Simulation summary

Q: What does r²SCAN+D3(BJ) give for Ba2InO3Br (space group P4/nmm) (-1% (001) biaxial strain)?
A: The energy relative to the unstrained structure is 1.984 meV atom⁻¹ and the mean in-plane stress σ∥ (positive = tensile) is -1.609 GPa.

Q: What does DFT-r2SCAN give for Sc6IrSn2 (space group P-62m)?
A: The magnon band width is 173 meV.

Q: What does r²SCAN+rVV10 give for RbLi2TaSe4 (space group Ama2)?
A: The calculated energy band gap is 2.42 eV.

Task: estimate the SCAN+rVV10 result for Hf2GaC (space group R3m) (at 8 GPa) (remark: doubtful: the average over energy may be far from the value at the Fermi level itself, and can even change the other way).
Answer: DOS within ~0.2 eV of EF 0.249 states/eV per atom

Task: estimate the DFT-r2SCAN result for an ordered PdSe0.5S1.5(100) slab (space group P2_1) (5.8 Å thick layer).
Answer: calculated min. direct gap 1.023 eV

Task: estimate the DFT-PBEsol result for AuRhS2 (space group P2/c).
Answer: cell volume per atom 18.0 A^3/atom

Task: estimate the DFT-HSE06 result for Ba2Bi (space group I4/mmm).
Answer: DOS within ~0.4 eV of EF 0.441 states/eV per atom

Task: estimate the DFT-r2SCAN result for TiCuGe (space group Pnma).
Answer: second-order elastic constant C44 89.0 GPa, second-order elastic constant C55 53.4 GPa and second-order elastic constant C66 82.3 GPa

Q: What does r²SCAN+rVV10 with HSE06 band edges give for Cl_{O} in Sn2(SO4)3 (space group P-1) (2i site at (0.32, 0.39, 0.86), under the growth conditions most favorable for the defect)?
A: The formation energy with the Fermi level at midgap is 2.12 eV.

Task: estimate the DFT-r2SCAN result for ZrCo6Zn5 (space group Cmmm).
Answer: electronic density of states at the Fermi level N(EF) 0.56 per eV per atom

Q: What does DFT-r2SCAN give for dilute-limit Cu incorporation in LaNiBN (space group P4/nmm) (remark: it replaces Ni; with a chemical potential of -0.26 eV for the replaced atom)?
A: The solution enthalpy referenced to the pure solute element is 0.58 eV.

Task: estimate the DFT-r2SCAN result for BeHg4Se5 (space group I-4) (-1% (001) biaxial strain).
Answer: lowest q = 0 optical phonon frequency ν_opt (minus sign if imaginary) 23.19 cm⁻¹